Computed values

Task: estimate the r2SCAN meta-GGA result for In2PtZr6 (P-62m).
Answer: bulk modulus 106 GPa

Q: What does DFT (PBEsol) give for A15 Cr3Ru (Pm-3n)?
A: The bulk modulus is 290 GPa.

Q: What does r2SCAN+rVV10 give for C5H5ClCuN2O3 (C2/c)?
A: The bulk modulus is 24 GPa.

Q: What does r2SCAN+rVV10 give for SnZnBa2S5 (Cmc21)?
A: The bulk modulus is 46 GPa.

Task: estimate the r2SCAN+U result for Mg5Ni3O8 (R-3m).
Answer: bulk modulus 183 GPa

Task: estimate the r2SCAN+rVV10 result for CdHg4Te5 (P3m1).
Answer: bulk modulus 43 GPa

Task: estimate the PET-OMat-S (machine-learned potential) result for NiV4InSe8 (F-43m).
Answer: bulk modulus 54 GPa

Task: estimate the r2SCAN meta-GGA result for GaCu4Y2Ge3 (P-4m2).
Answer: bulk modulus 109 GPa